Computed values

| crystal | symmetry | case | experimental value | theory | remark | result |
|---|---|---|---|---|---|---|
| AlB2N3 | I-4m2 | at p = 3 GPa | - | r2SCAN meta-GGA | - | lowest optical phonon frequency at Γ (imaginary shown as negative) 344.9 cm⁻¹; directionally averaged lattice thermal conductivity κL at 300 K 196.0 W/m-K; κL perpendicular to c at 300 K 226.4 W/m-K; κl,avg (300 K, no isotope scattering) 211.1 W/m-K |
| NiPdPtIn | F-43m | - | - | r2SCAN+SOC | - | Pd orbital moment for magnetization along [1 −1 1] 0.011 μB; Pt orbital moment for magnetization along [1 −1 1] 0.030 μB; Ni orbital moment for magnetization along [110] 0.053 μB; Pd orbital moment for magnetization along [110] 0.001 μB; Pt orbital moment for magnetization along [110] 0.012 μB |
| PaCr2B6 | Immm | - | - | r2SCAN meta-GGA | - | N(EF) with SOC 0.43 per eV per atom |
| Sc2SbS | R-3m | - | - | r2SCAN meta-GGA | - | electron occupation of the 3d subshell per scandium atom 1.9; barycentre of the filled part of the Sc 3d band referenced to the Fermi energy -2.93 eV; electron occupation of the 5s subshell per antimony atom 1.6; barycentre of the filled part of the Sb 5s band referenced to the Fermi energy -9.82 eV; electron occupation of the 5p subshell per antimony atom 4.0; barycentre of the filled part of the Sb 5p band referenced to the Fermi energy -2.86 eV |
| Ag2BeSiS4 | I-4 | P_Si, defect formation energy minimized over growth conditions | - | r2SCAN with HSE06 band edges | further charges may be stable | energy of defect formation with the Fermi level at the gap centre 1.22 eV |
| Fm-3m Ag(111) on I-42d CaGeN2(101) | - | - | - | r2SCAN+rVV10 | - | minimum interfacial distance 2.21 Å; interface dipole barrier 1.57 eV |
| InGa4AlP6 | Pmm2 | Sn_Ga (site 2 of 4), 1-in-8 replacement | - | revTPSS | doubtful: it includes the strain energy of another functional's geometry | substitutional energy 1.70 eV |
| RhPd3As8 | R-3 | - | - | r2SCAN meta-GGA | - | elastic tensor component C15 1.5 GPa |
| MgPd5Ag2 | I4/mmm | - | - | HISS | - | volume 15.8 Å³ per atom |
| chromium gallium carbide (Cr2GaC) | P63/mmc | - | - | r2SCAN meta-GGA | - | formation energy -0.10 eV/atom |
| La5Ga2 | Ibam | - | - | r2SCAN meta-GGA | - | D_calc 6.51 g/cm3 |
| C16H17N3O4 | P-1 | - | - | r2SCAN+rVV10 | - | average Bader volume of C 9.8 Å^3; average Bader volume of H 5.9 Å^3; average Bader volume of O 16.4 Å^3; average Bader volume of N 11.1 Å^3 |
| Be6Te5O | P31m | - | - | r2SCAN meta-GGA | - | bulk modulus 71 GPa |
| Cu2MgGeTe4 | I-42m | at 300 kelvin | - | r2SCAN+rVV10 | - | 50% thermal conductivity accumulation frequency at 100 nm grain size 42 cm⁻¹; 90% thermal conductivity accumulation frequency at 100 nm grain size 92 cm⁻¹ |
| Y2Rh3PtGe4 | P-4m2 | - | - | r2SCAN meta-GGA | - | bulk modulus 153 GPa |
| Ni2In-type dicobalt germanide | - | - | - | vdW-DF-cx | doubtful: it includes the strain energy of another functional's geometry | formation energy -0.10 eV/atom |
| IrSb | P63/mmc | +2.4% [1-100] uniaxial strain | - | MACE-MPA-0 (machine-learned potential) | - | lowest optical phonon frequency at Γ (imaginary shown as negative) 70.81 cm⁻¹ |
| KTl2ScF6 | Fm-3m | - | - | r2SCAN meta-GGA | - | total magnetic moment per atom 0.00 μ_B/atom |
| Mn7Rh8S | Pm-3m | - | - | r2SCAN+rVV10 | - | total magnetic moment per atom 1.98 μ_B/atom |
| Rb2FeO4 | Pnma | - | - | r2SCAN+U shifted to the HSE06 gap | - | direct absorption onset at α = 1 μm⁻¹ 3.57 eV; computed optical absorption onset relative to Eg 0.00 eV; direct absorption onset at α = 10 μm⁻¹ 3.70 eV; absorption coefficient at 589 nm from direct transitions 0.00 per μm; theoretical maximum power conversion efficiency of a 0.5 μm thick solar cell from direct absorption 1.0 % |
| Y4PI5 | C2/m | - | - | r2SCAN+rVV10 | - | interband contribution to ε2 at 0.5 eV 13; interband contribution to ε2 at 0.75 eV 8.0; interband contribution to ε2 at 1 eV 3.4; interband contribution to ε2 at 1.25 eV 3.2; interband contribution to ε2 at 1.5 eV 6.9; interband contribution to ε2 at 2 eV 8.4 |
| Cd5Sn3Se8 | R-3m | -1.5% (0001) biaxial strain | - | r2SCAN+SOC | - | average DOS within approximately ±0.4 eV of the Fermi level 0.136 states/eV per atom |
| tetrarooseveltite (bismuth(III) arsenate) | - | - | BiAsO4 (phase not stated): formation enthalpy = -795.21 kJ/mol (298.15 K) | MACE-MPA-0 (machine-learned potential) | - | formation energy -1.47 eV/atom |
| CaBi2HfO6 | R3 | negative charge carriers (e⁻) | - | r2SCAN+SOC | - | (PF/τ)_max (300 K) 10 ×10¹⁰ W/(m K² s); (PF/τ)_max (600 K) 19 ×10¹⁰ W/(m K² s); (PF/τ)_max (900 K) 24 ×10¹⁰ W/(m K² s) |
| Tl4Si5O12 | C2/c | - | - | G0W0@r2SCAN | - | computed direct–fundamental quasiparticle gap difference (G₀W₀, electron–hole interaction neglected) 0.00 eV |
| cubic CoSb3 (110) on a monoclinic ZrSe3 (001) substrate | - | - | - | r2SCAN+rVV10 | - | minimum interfacial distance 2.32 Å |
| ScNi6Ge4 | P-6m2 | - | - | r2SCAN meta-GGA | - | shear elastic modulus 57 GPa; Young modulus 154 GPa |
| BaU2Te5 | I4/mcm | - | - | r2SCAN+rVV10 | - | elastic tensor component C11 77.2 GPa; elastic tensor component C12 46.5 GPa; elastic tensor component C13 21.5 GPa; elastic tensor component C33 58.2 GPa; elastic tensor component C44 22.3 GPa; elastic tensor component C66 34.0 GPa |
| C4H6N14Ni | P-1 | - | - | r2SCAN+rVV10 | - | average QTAIM charge of Ni 1.29 e; average QTAIM charge of C 0.72 e; average QTAIM charge of N -0.36 e; average QTAIM charge of H 0.14 e |
| In2O3 | Pbcn | - | In2O3 (Ia-3): optical gap = 3.75 eV (direct, undoped) | TPSS | - | computed smallest direct gap 1.036 eV |
| Sr2Zn2O2SeS | P3m1 | holes | - | r2SCAN+SOC | - | thermopower at 900 K for a doping level of 1e+18 cm⁻³ 616 uV/K; thermopower at 900 K for a doping level of 1e+19 cm⁻³ 419 uV/K; thermopower at 900 K for a doping level of 1e+20 cm⁻³ 232 uV/K; thermopower at 900 K for a doping level of 1e+21 cm⁻³ 91 uV/K |
| SrFe4C3 | P4/mmm | double counting: fixed, bands: pbesol, kelvin: 600 | - | PBEsol+DMFT at 600 K with a fixed double counting, paramagnetic | - | Eg (DMFT, paramagnetic) 0.0 eV; DMFT mass enhancement 1.83; γ per formula unit (DMFT) 51.1 mJ/(mol K²); DMFT long-time local moment along one axis in the paramagnetic state, maximum over sites 0.66 μB; maximum DMFT instantaneous local moment √⟨m_z²⟩ 1.87 μB |